Simulation summary

Formula	Space group	Functional	min. optical phonon freq. at Γ (imag. as negative) [cm^-1]
BAlP2	#156	RPBE	132.7